When Sc2Rh2Zn (No. 15) is calculated with r2SCAN (remark: metallic, and in good metals electrons carry most of the heat), the B/G ratio is 3.74, the longitudinal sound velocity is 4.72 km/s, the shear wave velocity is 2.09 km/s, the average acoustic velocity is 2.36 km/s, the Debye temperature (ΘD) is 272 K and the minimum phonon thermal conductivity is 0.74 W/(m K).

When Cs5TlTa5VF36 (P-1) is calculated with r2SCAN, the cell volume per atom is 17.7 A^3/atom.

We ran r²SCAN+rVV10 on 1L-SbI3/1L-WS2 and found that its interlayer binding energy per unit area is 12.8 meV/Å², its interlayer spacing is 3.57 angstrom and its interface dipole potential step is -0.0503 eV.

When CuMg2ScTe4 (No. 121) is calculated with DD-r²SCANH with spin-orbit coupling, the computed band gap Eg is 2.76 eV.

When Nb3Se4 (No. 176) is calculated with r2SCAN, the energy below which phonons contribute half of the electrical resistivity at 77 K is 11 meV.

We ran r²SCAN+rVV10 on glassy GeSiSe (atomic ratio Ge:Si:Se = 37:18:45) (remark: a learned potential made the glass; its conductivities tend to be high) and found that its minimum thermal conductivity κ_min at 300 K from the Cahill model is 0.41 W/(m K), its Cahill–Pohl κ_min(T → ∞) is 0.42 W/(m K), its longitudinal acoustic velocity is 3.15 km/s and its transverse sound speed cT is 1.81 km/s.

We ran r2SCAN on Y5AlSi5 (No. 63) and found that its incompressibility is 92 GPa.

When amorphous Si50Al24B17Mg9 oxide is calculated with r²SCAN with HSE06's shift (remark: a learned potential made the glass), the computed optical band gap (Tauc) is 6.609 eV and the refractive index at 633 nm is 1.534.

When TiMo (No. 74) is calculated with r2SCAN, the imaginary dielectric function ε2 (interband only) at 3 eV is 21 and the imaginary dielectric function ε2 (interband only) at 5 eV is 12.

When Rh3Bi (No. 221) is calculated with r2SCAN, the imaginary dielectric function ε2 (interband only) at 3 eV is 19 and the imaginary dielectric function ε2 (interband only) at 5 eV is 8.3.

We ran r2SCAN on the (310) surface of cubic SrMoO3 (Pm-3m) (ending in Sr (out of SrMoO) over half a plane of O and SrMoO and, on the other side, ending in half a plane of O over MoO (out of SrMoO) and 2 O) and found that its mean surface excess energy per unit area is 1.50 J m-2 and its mean tensile surface stress averaged over in-plane directions is 1.4 N/m.

We ran PET-OMAD-S (machine-learned potential) on In2SnPb (I-4m2) (-2% uniaxial strain along [010]) (remark: doubtful: it relaxed to a cell whose proportions differ from the given one's by over 8%) and found that its lowest zone-centre optic mode frequency (negative when imaginary) is 42.59 cm-1.

When Zr3Co2Zn9 (Immm) is calculated with r2SCAN, the magnetisation μ0M is 0.11 T and the spin polarization of the density of states at the Fermi level is -10 %.

When ZnSc2S4 thiospinel is calculated with r²SCAN+rVV10, the ΔHf is -1.86 eV atom⁻¹.

We ran r²SCAN+rVV10 on Y2MgCd3As2Se4 (No. 6) and found that its modulus of rigidity (G) is 18 GPa and its Young modulus is 49 GPa.

We ran Boltzmann equation in PET-MAD, on a structure that the potential relaxed and DFT didn't on TlBaMg3V3O12 (No. 15) (temperature: 300) and found that its wave-like tunneling fraction of κL at 300 K from the Boltzmann transport equation with a machine learning potential is 40.58 %, its four-phonon scattering rate normalized to the total rate for heat-carrying phonons at 300 K (BTE with MLP force constants) is 7.7 %, its phonon mean free path at 50% cumulative lattice thermal conductivity at 300 K (BTE, machine-learning potential) is 4.9 nm, its aa component of the lattice thermal conductivity tensor at 300 K (phonon Boltzmann equation, ML interatomic potential) is 1.34 W/(m K), its lattice thermal conductivity along the b axis at 300 K from the Boltzmann transport equation with a machine-learning potential is 1.10 W/(m K) and its MLIP-based BTE lattice thermal conductivity along c at 300 K is 1.63 W/(m K).

We ran r2SCAN on CrMn3Pd12 (P4/mmm) and found that its Cr 3d orbital occupancy per atom is 4.8, its centroid of the occupied Cr 3d PDOS (EF = 0) is -1.87 eV, its Mn 3d orbital occupancy per atom is 5.4, its centroid of the occupied Mn 3d PDOS (EF = 0) is -3.10 eV, its Pd 4d orbital occupancy per atom is 9.4 and its centroid of the occupied Pd 4d PDOS (EF = 0) is -2.71 eV.

We ran r2SCAN on La5Ni6Ga11 (No. 65) and found that its ΔHf is -0.60 eV atom⁻¹.

We ran r²SCAN+rVV10 on Na2CeSnCl8 (No. 10) and found that its computed fundamental gap including spin–orbit effects is 0.00 eV.

When RhAsP (P21/c) is calculated with r²SCAN with spin–orbit coupling (remark: The undoped crystal's own electrons and holes change the coefficient by 10 μV/K or more up to 10¹⁸ per cm³ at 600 K and up to 10¹⁹ at 900 K, and the second set's often at heavier doping and lower temperature too. Those values hang on the gap, and on giving electrons and holes the same relaxation time. r2SCAN usually makes a gap too narrow. HSE06 gives these bands a gap of 0.87 eV), the Seebeck coefficient at zero doping and T = 300 K is 691 μV/K, the Seebeck coefficient at zero doping and T = 600 K is 339 μV/K and the Seebeck coefficient at zero doping and T = 900 K is 230 μV/K.

We ran r²SCAN+rVV10 on C14H40N12O12Pt2 (P-1) and found that its convex hull distance ΔE_hull is 324 meV per atom, its cohesive energy (E_coh) is 4.11 eV atom⁻¹, its mass per unit volume is 2.41 g/cm^3 and its E_form (SOC) is -0.295 eV atom⁻¹.

When Ti4ZnAlC2 (No. 187) is calculated with r2SCAN, the cell volume per atom is 13.8 A^3/atom.

We ran r2SCAN on BeCdZn2Te4 (No. 115) (remark: doubtful) and found that its κph ∥ c at 300 K is 4.822 W/(m K).

We ran r²SCAN+rVV10 on BaNi (No. 166) and found that its Ni quadrupolar coupling magnitude is 0.913 MHz and its highest Ni NQR frequency is 0.457 MHz.